First-principles data

compound & symmetry & case & functional & result \\
\hline
GaHg$_{2}$Cl & P2$_{1}$/m, No. 11 & - & r2SCAN+rVV10 & energy above hull 111 meV/atom; cohesive energy 1.82 eV/atom; states at Fermi level 0.11 per eV per atom; unenhanced Sommerfeld coefficient 1.08 mJ/(mol K²); density 8.36 g/cm³; formation energy with spin-orbit coupling -0.352 eV/atom \\
La$_{2}$SeS & Pmmn, No. 59 & - & r2SCAN+rVV10 & energy above hull 9 meV/atom; cohesive energy 5.92 eV/atom; states at Fermi level 0.59 per eV per atom; unenhanced Sommerfeld coefficient 5.52 mJ/(mol K²); density 6.05 g/cm³ \\
W$_{3}$NbC$_{4}$ & Fmm2, No. 42 & - & PBEsol+DMFT & electronic heat capacity coefficient γ 6.168 mJ/(mol K²) \\
Zn$_{4}$Mg$_{3}$ & P6$_{3}$/m, No. 176 & - & r²SCAN & energy above hull 99 meV/atom; cohesive energy 1.62 eV/atom; states at Fermi level 0.24 per eV per atom; unenhanced Sommerfeld coefficient 3.99 mJ/(mol K²); density 4.68 g/cm³ \\
FeIr$_{3}$ & Cmcm, No. 63 & - & PBEsol+DMFT & electronic heat capacity coefficient γ 17.532 mJ/(mol K²) \\
HgAgGd$_{2}$ & Fm-3m, No. 225 & - & r²SCAN & energy above hull 12 meV/atom; cohesive energy 3.24 eV/atom; states at Fermi level 0.75 per eV per atom; unenhanced Sommerfeld coefficient 7.04 mJ/(mol K²); density 10.22 g/cm³; formation energy with spin-orbit coupling -0.431 eV/atom \\
Pt$_{2}$NiCo & Pmmm, No. 47 & (2+2) SL & PBEsol+DMFT & electronic heat capacity coefficient γ 50.84 mJ/(mol K²) \\
CuTi$_{2}$ & I4/mmm, No. 139 & - & r²SCAN & vibrational entropy (50 K) 6.9 J/(mol K); vibrational entropy (100 K) 26.7 J/(mol K); vibrational entropy (200 K) 64.2 J/(mol K); vibrational entropy (298 K) 90.9 J/(mol K); vibrational entropy (600 K) 141.0 J/(mol K); vibrational entropy (1000 K) 178.8 J/(mol K) \\
Al$_{2}$Pd$_{3}$Y$_{3}$ & P6$_{3}$/mcm, No. 193 & - & r²SCAN & energy above hull 92 meV/atom; cohesive energy 4.81 eV/atom; states at Fermi level 0.58 per eV per atom; unenhanced Sommerfeld coefficient 10.88 mJ/(mol K²); density 6.54 g/cm³ \\
BiCo$_{2}$O$_{6}$ & P-31m, No. 162 & - & PBEsol+DMFT & electronic heat capacity coefficient γ 46.674 mJ/(mol K²) \\
hexagonal NiDy₂As₂ & #194 & - & r²SCAN & energy above hull 27 meV/atom; states at Fermi level 0.23 per eV per atom; unenhanced Sommerfeld coefficient 2.70 mJ/(mol K²); density 8.67 g/cm³ \\
Al$_{2}$NiHf & P4/mmm, No. 123 & - & r²SCAN & energy above hull 100 meV/atom; cohesive energy 5.10 eV/atom; states at Fermi level 0.38 per eV per atom; unenhanced Sommerfeld coefficient 3.56 mJ/(mol K²); density 8.04 g/cm³; formation energy with spin-orbit coupling -0.548 eV/atom \\
Fe6BSi2 & P-62m & +1.5% biaxial strain in the (0001) plane & PBEsol+DMFT & electronic heat capacity coefficient γ 199.80 mJ/(mol K²) \\
Cu$_{3}$CaP$_{2}$ & C2/m, No. 12 & - & r²SCAN & energy above hull 8 meV/atom; cohesive energy 3.99 eV/atom; states at Fermi level 0.17 per eV per atom; unenhanced Sommerfeld coefficient 2.40 mJ/(mol K²); density 5.40 g/cm³ \\
ZnCu$_{4}$La$_{5}$ & P4/mmm, No. 123 & - & r²SCAN & energy above hull 45 meV/atom; cohesive energy 3.82 eV/atom; states at Fermi level 0.81 per eV per atom; unenhanced Sommerfeld coefficient 19.0 mJ/(mol K²); density 6.82 g/cm³ \\
Hg$_{4}$BaCs & P6/mmm, No. 191 & - & r²SCAN & energy above hull 8 meV/atom; cohesive energy 1.19 eV/atom; states at Fermi level 0.63 per eV per atom; unenhanced Sommerfeld coefficient 8.88 mJ/(mol K²); density 8.10 g/cm³; formation energy with spin-orbit coupling -0.467 eV/atom \\
wakefieldite (yttrium orthovanadate) (YVO4) & - & element: V & PBEsol, harmonic & ratio of the lowest phonon gap's upper edge to its lower (1 if there is no gap) by PBEsol 1.55; zero-point energy by PBEsol 71.3 meV per atom; vibrational entropy at 298 K by PBEsol 117.6 J/(mol K); mean frequency of V's vibrations by PBEsol 424 cm⁻¹; mean force constant of V by PBEsol 797 N/m; root-mean-square displacement of V along one axis at 0 K by PBEsol 0.0371 Å \\
MnCoP2 & P4/mmm & at 6 GPa & PBEsol+DMFT & electronic heat capacity coefficient γ 11.604 mJ/(mol K²) \\
Gd3Zn11 & Immm & - & r²SCAN & energy above hull 0.0 meV/atom; cohesive energy 2.37 eV/atom; states at Fermi level 0.44 per eV per atom; unenhanced Sommerfeld coefficient 14.4 mJ/(mol K²); density 7.98 g/cm³ \\
MnRh$_{2}$Ge & P4/mmm, No. 123 & - & r²SCAN & energy above hull 62 meV/atom; cohesive energy 5.02 eV/atom; states at Fermi level 0.36 per eV per atom; unenhanced Sommerfeld coefficient 3.36 mJ/(mol K²); density 9.97 g/cm³ \\
CoFe$_{3}$ & Pmma, No. 51 & - & r²SCAN & energy above hull 27 meV/atom; cohesive energy 4.78 eV/atom; states at Fermi level 0.33 per eV per atom; unenhanced Sommerfeld coefficient 3.08 mJ/(mol K²); density 8.20 g/cm³ \\
Sc$_{3}$SiN$_{2}$ & P6$_{3}$/mmc, No. 194 & - & r²SCAN & energy above hull 98 meV/atom; cohesive energy 6.03 eV/atom; states at Fermi level 0.18 per eV per atom; unenhanced Sommerfeld coefficient 2.46 mJ/(mol K²); density 3.83 g/cm³ \\
Ta2NbWO6 & R3 & - & PBEsol+DMFT & electronic heat capacity coefficient γ 15.48 mJ/(mol K²) \\
Cr$_{2}$Eu$_{2}$FrF$_{11}$ & I4/mmm, No. 139 & - & r2SCAN+U & energy above hull 63 meV/atom; states at Fermi level 0.72 per eV per atom; unenhanced Sommerfeld coefficient 27.2 mJ/(mol K²); density 5.46 g/cm³; formation energy with spin-orbit coupling -3.463 eV/atom \\